First-principles data

1. Ru3TiB2 (Pnma, no. 62), non-spin-polarized: r²SCAN volume 11 Å³/atom
2. MgAgIn (P-6m2): r²SCAN plasma frequency 6.84 eV, rms Fermi velocity 11.6 ×10⁵ m/s, resistivity times mean free path 12.8 ×10⁻¹⁶ Ω m², lowest plasma frequency 6.45 eV, highest plasma frequency 7.57 eV, resistivity times mean free path along best axis 10.6 ×10⁻¹⁶ Ω m²
3. cubic perovskite MoBaO3 (Pm-3m, no. 221), j: 0.25, double counting: following, bands: pbesol, kelvin: 600: PBEsol+DMFT at 600 K with J = 0.25 eV magnetic ions' share of the states at the poorer edge of the gap by DMFT, taken as 0 if there is no gap or a wide band sets it 0.00 %
4. ZrSrSiO5 (C2/c, no. 15), conduction electrons: HSE06 with spin–orbit coupling Seebeck coefficient at 600 K (doping 1e+18 per cm³) -637 μV/K, Seebeck coefficient at 600 K (doping 1e+19 per cm³) -440 μV/K, Seebeck coefficient at 600 K (doping 1e+20 per cm³) -250 μV/K, Seebeck coefficient at 600 K (doping 1e+21 per cm³) -104 μV/K
5. BeAg2SiTe3S (P1): GGA-PBEsol (remark: doubtful) mean electron effective mass 0.30 m_e
6. Al2Be2O5 (P2221, no. 17): r²SCAN volume 18 Å³/atom
7. MgSb2 (Immm): r2SCAN+rVV10 bulk modulus 57 GPa
8. CuAlSeS (Cc), (010) surface, ending in AlSeS over Cu, from the bulk band edges: r²SCAN surface ionization energy 5.4 eV